With DFT (LDA), we obtain for KScO2 [R-3m] a unit cell volume (hexagonal axes, Z = 3) of 154.6 Å³ and a volume per atom of 12.88 Å³.

Calculations on Y3Mg4S8 [C2/m] with DFT (r2SCAN) yield a volume of the unit cell (30 atoms) of 624.3 Å³.

With r²SCAN+D3(BJ), we obtain for ZrTi2Se6 [P-3m1] a cell volume V (Z = 1) of 207.3 Å³.

With DFT (r2SCAN), we obtain for Sr2GeO3 [P-1] a unit cell volume (12 atoms) of 218.5 Å³.

With DFT-PBEsol, we obtain for Rh2Al3 [P-3m1] a cell volume V of 75.94 Å³, a number of atoms in the cell of 5 and a volume per atom of 15.19 Å³.

With rigid-ion Morse (force field), we obtain for Rh2O3(II)-type iron(III) oxide a cell volume (Z = 4) of 184.6 Å³ and a volume per atom of 9.228 Å³.

Calculations on PtBi3 [Im-3] with r²SCAN+rVV10 yield a unit-cell volume of 956.8 Å³, a number of formula units Z of 8 and a volume per atom of 29.90 Å³.

Calculations on Sc3SeS2 [Immm] with DFT (r2SCAN) yield a cell volume (12 atoms) of 222.8 Å³ and a volume per atom of 18.56 Å³.

Calculations on Ta2V4C3 [P3m1] with SevenNet-0 (machine-learned potential) yield a unit cell volume (Z = 1) of 110.8 Å³ and a volume per atom of 12.31 Å³.

Calculations on baddeleyite-type TaNO with PET-OMat-S (machine-learned potential) yield a unit cell volume (Z = 4) of 130.4 Å³.

Calculations on K6Tl2Pb7 [P1] with DFT (r2SCAN) yield a unit cell volume (Z = 1) of 654.6 Å³ and a volume per atom of 43.64 Å³.

Calculations on Sn2Cd3S3Se2 [R3m] with hybrid DFT (HSE06) yield a unit-cell volume (hexagonal axes) of 899.7 Å³ and a number of atoms in the cell of 30.